- Pd2Se2TeS (P2_1, no. 4): PBEsol volume of the conventional unit cell 275.3 Å³, number of formula units Z 2
- LaCoAl4 (Pmma): r²SCAN volume of the conventional unit cell (Z = 2) 217.1 Å³
- LiCa7Lu2BiS4F16 (I4mm, no. 107): r2SCAN+rVV10 volume of the conventional unit cell 907.1 Å³, number of atoms in the cell 62, volume per atom 14.63 Å³
- MgGeN2 (P-6m2, no. 187): PBE+D3(BJ) volume of the conventional unit cell 44.37 Å³, number of formula units Z 1
- Cu-Pt compound CuPt3 (P4/mmm, no. 123): r2SCAN+SOC volume of the conventional unit cell (4 atoms) 57.49 Å³
- Ta-Ru-Al compound Ta4Ru3Al (P4/mmm, no. 123): LDA volume of the conventional unit cell (Z = 1) 124.1 Å³, volume per atom 15.51 Å³
- InGaAl2Sb4 (indium gallium aluminum antimonide) (P-4m2, no. 115): RPBE volume of the conventional unit cell 260.6 Å³, number of atoms in the cell 8, volume per atom 32.57 Å³
- Cu2ZnGeS4 (P-42m): PET-OMAD-S (machine-learned potential) volume of the conventional unit cell 145.3 Å³, number of formula units Z 1
- Cu3VTe4 (copper vanadium telluride) (Fmm2, no. 42): r²SCAN volume of the conventional unit cell (Z = 4) 811.2 Å³
- Ti2WMoSi4 (titanium tungsten molybdenum silicide) (Pm, no. 6): PET-MAD-S 1.6 (machine-learned potential) (remark: doubtful: it relaxed to a cell whose proportions differ from the given one's by over 8%) volume of the conventional unit cell 114.4 Å³, number of formula units Z 1, volume per atom 14.30 Å³
- Nb7S8 (niobium sulfide) (P3m1, no. 156): r²SCAN volume of the conventional unit cell 253.8 Å³, number of formula units Z 1
- GaAl2As3 (gallium aluminum arsenide) (Cm, no. 8): PBE volume of the conventional unit cell 284.7 Å³, number of formula units Z 2, volume per atom 23.73 Å³
- SnGe4C7 (P3m1): PBEsol volume of the conventional unit cell (12 atoms) 136.1 Å³
- Nb4VN6 (niobium vanadium nitride) (P-31m, no. 162): r²SCAN volume of the conventional unit cell (22 atoms) 236.5 Å³
- Y-Ag-Bi compound Y5Ag2Bi (I4/mcm, no. 140): r²SCAN volume of the conventional unit cell 879.4 Å³, number of formula units Z 4, volume per atom 27.48 Å³
- Sr2TiOsO6 (strontium titanium osmium oxide) (Fm-3m, no. 225): PBEsol volume of the conventional unit cell 475.7 Å³, number of formula units Z 4, volume per atom 11.89 Å³
- ReAlSi (rhenium aluminum silicide) (Fmm2, no. 42): r²SCAN volume of the conventional unit cell (Z = 12) 483.5 Å³, volume per atom 13.43 Å³
- Y-Sc-Fe compound YSc2Fe9 (R-3m, no. 166): r²SCAN volume of the conventional unit cell (hexagonal axes, Z = 3) 529.2 Å³, volume per atom 14.70 Å³
- Lu2AsS (I4_1/amd, no. 141): r²SCAN volume of the conventional unit cell 337.9 Å³, number of atoms in the cell 16, volume per atom 21.12 Å³
- MgZn4S4Se (Imm2): HSE06 volume of the conventional unit cell (20 atoms) 422.3 Å³
- rorisite (CaClF) (P4/nmm): r²SCAN volume of the conventional unit cell 102.8 Å³, number of formula units Z 2
- KBaSi4 (potassium barium silicide) (C222_1, no. 20): r²SCAN volume of the conventional unit cell 597.8 Å³, number of atoms in the cell 24
- ordered Br0.5Cl3.5O (P1, no. 1): rev-vdW-DF2 volume of the conventional unit cell (10 atoms) 257.7 Å³
- HfTi2Nb2C4As (P63/mmc): r²SCAN volume of the conventional unit cell 245.0 Å³, number of atoms in the cell 20
- LiLaMo2O8 (lithium lanthanum molybdenum oxide) (I-4, no. 82): PBEsol volume of the conventional unit cell 314.4 Å³, number of atoms in the cell 24
- Ta5Nb5Si6 (tantalum niobium silicide) (I-4, no. 82): PBE volume of the conventional unit cell 515.6 Å³, number of formula units Z 2, volume per atom 16.11 Å³
- Pb2SnRuO6 (lead tin ruthenium oxide) (P4/mmm, no. 123): PBEsol volume of the conventional unit cell 128.3 Å³, number of formula units Z 1
- Rb4CdZnSn2 (C2/m): r²SCAN volume of the conventional unit cell 649.4 Å³, number of formula units Z 2
- CaY2Zr3N6 (calcium yttrium zirconium nitride) (C2/m, no. 12): r²SCAN volume of the conventional unit cell (Z = 2) 315.4 Å³
- Ta-Nb-Co compound TaNbCo4 (P-6m2, no. 187): SevenNet-0 (machine-learned potential) volume of the conventional unit cell 153.1 Å³, number of formula units Z 2
- C6H10Cu2N20 (P2_1/c, no. 14): r2SCAN+rVV10 volume of the conventional unit cell (76 atoms) 782.8 Å³
- LiZn2ScO4 (Ama2): MACE-MPA-0 (machine-learned potential) volume of the conventional unit cell (Z = 4) 398.7 Å³